Computed values

We ran r²SCAN on Li3Mg2BrO6 (space group C2/m) and found that its cell volume is 224.4 Å³ and its number of atoms in the cell is 24. We ran r2SCAN+U+rVV10 on CuV2F12 (space group P-1) and found that its cell volume is 178.0 Å³, its number of formula units Z is 1 and its volume per atom is 11.87 Å³. We ran r²SCAN on CoRh₆Pd (space group Fm3̄m) and found that its cell volume (32 atoms) is 438.4 Å³ and its volume per atom is 13.70 Å³. When Sn₂CSi₅ (space group P4̄2m) is calculated with HSE06, the cell volume (Z = 1) is 160.8 Å³ and the volume per atom is 20.10 Å³. When BaAgZn₂ (space group R3̄m) is calculated with r²SCAN, the cell volume (hexagonal axes, Z = 3) is 307.8 Å³. When Ti₂V₅W₅Cd₆ (space group Pmma) is calculated with r²SCAN, the cell volume (36 atoms) is 612.0 Å³. We ran GGA-PBEsol on TiPd₂ (space group C2/m) (remark: doubtful: it relaxed to a cell whose proportions differ from the given one's by over 8%) and found that its cell volume (6 atoms) is 88.99 Å³. When L10 TiGa (space group P4/mmm) is calculated with PW91, the cell volume (Z = 1) is 31.52 Å³. When Bi₂TaSbO₈ (space group Immm) is calculated with MACE-MPA-0 (machine-learned potential), the cell volume is 352.2 Å³ and the number of atoms in the cell is 24. We ran SevenNet-l3i5 (machine-learned potential) on Pb3ZrHf2O9 (space group Pmm2) and found that its cell volume is 221.2 Å³ and its number of atoms in the cell is 15. We ran r2SCAN+rVV10 on NaLiZn₂P₂ (space group P3̄m1) and found that its cell volume is 105.9 Å³ and its number of formula units Z is 1. We ran HSE06 on MnCuIn₂ (space group P4/mmm) (remark: doubtful: it relaxed to a cell whose proportions differ from the given one's by over 8%) and found that its cell volume (4 atoms) is 74.98 Å³ and its volume per atom is 18.75 Å³. When Mg₂₄Ni₇MnO₃₂ (space group Pm3̄m) is calculated with r2SCAN+U, the cell volume is 594.6 Å³, the number of formula units Z is 1 and the volume per atom is 9.290 Å³. When Cu₃VSe₂S₂ (space group Cmm2) is calculated with GGA-PBEsol, the cell volume is 315.5 Å³ and the number of formula units Z is 2. When MnPtS4 (space group C2/m) is calculated with r2SCAN+rVV10, the cell volume is 225.8 Å³ and the number of atoms in the cell is 12. When Ba₂CeO₄ (space group Cmce) is calculated with r²SCAN, the cell volume (28 atoms) is 531.4 Å³. We ran GGA-PBEsol on La₂S₂Te (space group Immm) and found that its cell volume (Z = 2) is 348.0 Å³. We ran LDA on AgAu (space group P6₃/mmc) and found that its cell volume (Z = 2) is 65.16 Å³. When Ta7Cr (space group Pmmm) is calculated with MACE-MPA-0 (machine-learned potential), the cell volume (8 atoms) is 138.9 Å³ and the volume per atom is 17.36 Å³. When PbMnZrO5 (space group R32) is calculated with r2SCAN+U+rVV10, the cell volume (hexagonal axes, Z = 24) is 2344 Å³ and the volume per atom is 12.21 Å³. When RbCuAlN₂ (space group P4̄m2) is calculated with GGA-PBE, the cell volume is 85.86 Å³, the number of atoms in the cell is 5 and the volume per atom is 17.17 Å³. When Co₇In (space group Fm3̄m) is calculated with r²SCAN, the cell volume is 386.4 Å³ and the number of atoms in the cell is 32. We ran GGA-PBE on Al₃GaN₄ (space group P4̄3m) and found that its cell volume is 87.56 Å³ and its number of formula units Z is 1. When CsNdS₂ (space group P6₃/mmc) is calculated with r2SCAN+rVV10, the cell volume is 246.2 Å³ and the number of atoms in the cell is 8.